DFT results

formula, space group, case, expt., theory, remark, result
rock-salt SrS, Fm-3m, +0.8% uniaxial strain along [111], "unstrained SrS (face-centred cubic, Fm-3m): band gap = 4.3 eV", PBEsol, -, theoretical band gap 2.29 eV
TeSbI, "P3m1, trigonal", -, -, r2SCAN+D3(BJ), -, frequency of the lowest Γ-point optical mode (negative values denote imaginary frequencies) 64.41 cm-1
Y6NiTe2, "P-62m, hexagonal", -, -, r2SCAN+rVV10, -, density of states at the Fermi level with spin-orbit coupling 0.69 per eV per atom
Os(10-10)–single-layer phosphorene interface, -, -, -, r2SCAN+rVV10, the sheet didn't stay whole, Wad (unrelaxed) 5.13 J/m^2; vertical separation dz at the interface 1.77 angstrom; contact work function 5.21 eV; vacuum level (VL) shift due to the added sheet -0.461 eV
Sn4SeS3, Pm, -, -, HSE06 with spin–orbit coupling, -, "thermoelectric power of the undoped crystal along its lowest-resistivity direction at 600 K -27 μV/K; thermoelectric power of the undoped crystal along its lowest-resistivity direction at 900 K 41 μV/K; Seebeck coeff. (intrinsic, 2nd most conductive direction, 600 K) -381 μV/K; Seebeck coeff. (intrinsic, 2nd most conductive direction, 900 K) -281 μV/K; intrinsic Seebeck coefficient along the least conductive principal axis at 600 K -964 μV/K; intrinsic Seebeck coefficient along the least conductive principal axis at 900 K -735 μV/K"
MgMnAu2, "P4/mmm, tetragonal", -, -, r2SCAN, -, lightness (L*) 88; redness (a*) -4; colour coordinate b* 6; chroma (C*ab) 7
RbCd3Cl7, "C2/m, monoclinic", -, -, HSE06, -, theoretical Eg (direct) 4.01 eV; theoretical Eg (with SOC) 3.98 eV
Ir2Bi5O12, C2/m, -, -, r2SCAN, -, mean density of states in a window of roughly ±0.4 eV centred on EF 0.296 states/eV per atom
ZnInGa6, "P4/mmm, tetragonal", -, -, r2SCAN, -, ρλ product along the least favorable axis 8.02 ×10⁻¹⁶ Ω m²
Ca5ZnO6, "C2/m, monoclinic", H interstitial defect (H(i)), -, DD-RSH-CAM, -, transition level (+/-) above Ev 4.90 eV; transition level (+/-) below Ec 1.66 eV
PbZr2O2, "I4/mmm, tetragonal", -, -, r2SCAN, -, E_form -2.28 eV per atom
PbPdO2, Imma, holes, -, HSE06 with spin–orbit coupling, -, maximum S²σ/τ at 900 K for abs(S) ≥ 100 μV/K 13 ×10¹⁰ W/(m K² s)
Ag5F8, C2/m, -, -, r2SCAN, -, Curie point temperature 37 K; mean-field ordering temperature 178 K; θCW 140 K
film of NaAlF4(010) (Cmcm) on InP(110) (F-43m), -, -, -, r2SCAN+rVV10, -, work of separation per unit area 0.204 J/m^2; shortest interatomic distance across the interface 3.05 angstrom; potential step due to the interface dipole -0.394 eV
Li2NpPuBr8, P-1, -, -, r2SCAN+rVV10, -, magnitude of the Np spin magnetic moment with spin-orbit coupling 3.59 μ_B; magnitude of the Pu spin magnetic moment with spin-orbit coupling 4.63 μ_B; total spin magnetization with SOC 8.74 μB per formula unit
Mg4Pt2Ag, "R-3m, rhombohedral", "Ag-site Cd (CdAg), 1 in 4", -, TM, doubtful: it includes the strain energy of another functional's geometry, ΔE_sub 0.02 eV
InGa2Al3As4Sb2, Cm, -3% uniaxial strain along [100], -, r2SCAN, -, frequency of the lowest Γ-point optical mode (negative values denote imaginary frequencies) 43.20 cm-1
Sc3RhCu2, "P-3m1, trigonal", -, -, r2SCAN, -, average Bader charge of Sc 1.52 e; average Bader charge of Rh -2.02 e; average Bader charge of Cu -1.27 e
RuCo2Ni2Al5, "Cm, monoclinic", -, -, HISS, -, mean density of states in a window of roughly ±0.2 eV centred on EF 0.161 states/eV per atom; degree of spin polarisation around EF 5.86 %; largest local magnetic moment (spin contribution) 1.595 μ_B
Cs2YbFe(CN)6, "Fm-3m, cubic", -, -, r2SCAN, -, n(Cs 5p) per atom summed over filled states 6.0; normalized first moment of the occupied Cs 5p projected density of states about the VBM -11.24 eV; n(Yb 5d) per atom summed over filled states 1.1; normalized first moment of the occupied Yb 5d projected density of states about the VBM -7.49 eV; n(Yb 4f) per atom summed over filled states 13.8; normalized first moment of the occupied Yb 4f projected density of states about the VBM -0.03 eV
AuGaAl, "F-43m, cubic", -, -, r2SCAN, -, ε′(633 nm) -4.5; ε2 at 633 nm 6.3
SnVO2, C2/m, "neutral O vacancy, O-rich", -, r2SCAN+U, -, defect formation enthalpy ΔHf 4.48 eV
FrCaPS4, "P2_1/m, monoclinic", -, -, r2SCAN+rVV10, -, electron DOS mass mde 0.71 m_0; conduction-band effective DOS at 300 K 1.5e+19 cm⁻³; ΔE to next CB 0.25 eV; mh* 1.7 m_0; hole DOS mass mdh 4.0 m_0; effective DOS Nv (T = 300 K) 2e+20 cm⁻³
LiGaSeS, "I2_12_12_1, orthorhombic", +1.5% biaxial strain in the (001) plane, -, CHGNet 0.3.0 (machine-learned potential), -, frequency of the lowest Γ-point optical mode (negative values denote imaginary frequencies) 46.93 cm-1